DFT results

LaPdAuSn (space group P-6m2) | r²SCAN | energy above the convex hull 57 meV atom⁻¹ | cohesive energy E_c 4.49 eV/atom | D(E_F) 0.51 per eV per atom | bare electronic specific heat coefficient γ 4.80 mJ/(mol K²) | crystal density 10.06 g cm⁻³ | energy of formation including the spin-orbit interaction -0.816 eV/atom
YPd₁₄Sb (space group P4/mmm) | r²SCAN | energy above the convex hull 27 meV atom⁻¹ | cohesive energy E_c 4.32 eV/atom | D(E_F) 0.99 per eV per atom | bare electronic specific heat coefficient γ 37.1 mJ/(mol K²) | crystal density 11.2 g cm⁻³ | energy of formation including the spin-orbit interaction -0.315 eV/atom
TiV₂Ir₅ (space group Pbam) | r²SCAN | energy above the convex hull 85 meV atom⁻¹ | cohesive energy E_c 6.81 eV/atom | D(E_F) 0.68 per eV per atom | bare electronic specific heat coefficient γ 12.88 mJ/(mol K²) | crystal density 16.31 g cm⁻³ | energy of formation including the spin-orbit interaction -0.607 eV/atom
Sc₂Mn₃Ir (space group P6₃/mmc) | r²SCAN | energy above the convex hull 20 meV atom⁻¹ | cohesive energy E_c 4.60 eV/atom | D(E_F) 0.82 per eV per atom | bare electronic specific heat coefficient γ 11.58 mJ/(mol K²) | crystal density 7.56 g cm⁻³ | energy of formation including the spin-orbit interaction -0.453 eV/atom
Ca₂Zn₄Ge₃Si (space group P-4m2) | r²SCAN | energy above the convex hull 40 meV atom⁻¹ | cohesive energy E_c 2.99 eV/atom | D(E_F) 0.19 per eV per atom | bare electronic specific heat coefficient γ 4.4 mJ/(mol K²) | crystal density 5.20 g cm⁻³
Zr₄Rh₂N (space group Fd-3m) | r²SCAN | energy above the convex hull 0.0 meV atom⁻¹ | cohesive energy E_c 6.60 eV/atom | D(E_F) 0.88 per eV per atom | bare electronic specific heat coefficient γ 14.56 mJ/(mol K²) | crystal density 8.16 g cm⁻³
CoMnSe₄ (space group P2/m) | r2SCAN+rVV10 | energy above the convex hull 45 meV atom⁻¹ | cohesive energy E_c 3.69 eV/atom | D(E_F) 0.42 per eV per atom | bare electronic specific heat coefficient γ 5.94 mJ/(mol K²) | crystal density 6.18 g cm⁻³
La4AuGeN (space group Cmcm) | r²SCAN | energy above the convex hull 57 meV atom⁻¹ | cohesive energy E_c 4.96 eV/atom | D(E_F) 0.16 per eV per atom | bare electronic specific heat coefficient γ 2.66 mJ/(mol K²) | crystal density 7.20 g cm⁻³ | energy of formation including the spin-orbit interaction -0.999 eV/atom
Bi₃As (space group Pmm2) | r2SCAN+rVV10 | energy above the convex hull 66 meV atom⁻¹ | cohesive energy E_c 2.63 eV/atom | D(E_F) 0.08 per eV per atom | bare electronic specific heat coefficient γ 0.76 mJ/(mol K²) | crystal density 9.04 g cm⁻³ | energy of formation including the spin-orbit interaction 0.066 eV/atom
YBi₂TaO₈ (space group Cmmm) | r²SCAN | energy above the convex hull 118 meV atom⁻¹ | cohesive energy E_c 5.49 eV/atom | D(E_F) 0.23 per eV per atom | bare electronic specific heat coefficient γ 6.5 mJ/(mol K²) | crystal density 7.93 g cm⁻³ | energy of formation including the spin-orbit interaction -2.128 eV/atom
Sc₆O (space group P-31m) | r²SCAN | energy above the convex hull 17 meV atom⁻¹ | cohesive energy E_c 4.76 eV/atom | D(E_F) 0.78 per eV per atom | bare electronic specific heat coefficient γ 12.95 mJ/(mol K²) | crystal density 3.24 g cm⁻³
Cu₅Si₂S₇ (space group C2) | r²SCAN | energy above the convex hull 0.0 meV atom⁻¹ | cohesive energy E_c 4.09 eV/atom | D(E_F) 0.52 per eV per atom | bare electronic specific heat coefficient γ 17.4 mJ/(mol K²) | crystal density 4.07 g cm⁻³ [expt.: Cu5Si2S7 (monoclinic): density = 4.1 g/cm³]
Cu4S2Cl5 (space group P-1) | r²SCAN | energy above the convex hull 19 meV atom⁻¹ | cohesive energy E_c 3.12 eV/atom | D(E_F) 0.24 per eV per atom | bare electronic specific heat coefficient γ 6.3 mJ/(mol K²) | crystal density 3.29 g cm⁻³
MgPt2In3 (space group Pmc21) | r²SCAN | energy above the convex hull 78 meV atom⁻¹ | cohesive energy E_c 3.95 eV/atom | D(E_F) 0.25 per eV per atom | bare electronic specific heat coefficient γ 3.54 mJ/(mol K²) | crystal density 10.55 g cm⁻³ | energy of formation including the spin-orbit interaction -0.551 eV/atom
Rb₄MnS₄ (space group P4₂/nmc) | r2SCAN+rVV10 | energy above the convex hull 54 meV atom⁻¹ | cohesive energy E_c 3.30 eV/atom | D(E_F) 0.13 per eV per atom | bare electronic specific heat coefficient γ 2.70 mJ/(mol K²) | crystal density 3.08 g cm⁻³
Y4ZnTe3 (space group Cmmm) | r2SCAN+rVV10 | energy above the convex hull 27 meV atom⁻¹ | cohesive energy E_c 4.60 eV/atom | D(E_F) 0.33 per eV per atom | bare electronic specific heat coefficient γ 6.24 mJ/(mol K²) | crystal density 5.92 g cm⁻³ | energy of formation including the spin-orbit interaction -1.275 eV/atom